Computed values

| formula | symmetry | system | theory | remark | net magnetization [Bohr magnetons per atom] |
|---|---|---|---|---|---|
| Cu2NiSnS4 (CNTS) | #42 | - | DFT-r2SCAN | - | 0.0 |
| PtSn3Se4S4 | #166 | - | r²SCAN+rVV10 | - | 0.0 |
| FeCo7 | Immm | - | DFT-r2SCAN | - | 2.0 |
| Y2CoTiO6 | P21/c | - | r²SCAN+U | - | 0.0 |
| NbFePd14 | #123 | - | DFT-r2SCAN | - | 0.3 |
| InOF (indium oxide fluoride) | #70 | - | DFT-r2SCAN | - | 0.0 |
| InNiGaF6 | #149 | - | LDA+U | - | 0.2 |
| BaWO3F2 | #31 | - | DFT-HSE06 | - | 0.0 |
| erbium hafnate pyrochlore | - | - | DFT-r2SCAN | 4f moments left out | 0.0 |
| Ca4Mn3Zn | #25 | external pressure of 1.5 GPa | DFT (LDA) | - | 1.3 |
| Pb2(BO3)Br | #150 | - | DFT-r2SCAN | - | 0.0 |
| Co4CuC4 | #164 | - | DFT-r2SCAN | the magnetic order is undecided | 0.8 |
| BaMoTeO5F2 | P21/c | - | DFT-r2SCAN | - | 0.0 |
| Ti3VRu4 | #47 | - | DFT-r2SCAN | - | 0.0 |
| RuCo2Ni2Al5 | #160 | - | DFT-PBEsol | - | 0.1 |
| Rb4U3PuS12 | #229 | - | r²SCAN+rVV10 | - | 0.0 |
| Ta5Se8 | #51 | - | r²SCAN+rVV10 | the magnetic order is undecided | 0.0 |
| MoHg7P12N | #173 | - | r²SCAN+rVV10 | the magnetic order is undecided | 0.0 |
| MnFeGa2 | Pmmm | - | DFT-r2SCAN | - | 0.0 |
| LiSc3Sb4 | #221 | - | DFT-r2SCAN | - | 0.0 |
| La5Sn | #65 | - | DFT-r2SCAN | - | 0.1 |
| ZrNbFe | #38 | - | DFT-r2SCAN | - | 0.0 |
| Ru2GaAl | #225 | - | r²SCAN+rVV10 | - | 0.0 |
| RbHg2UI6 | #148 | - | r²SCAN+U | - | 0.0 |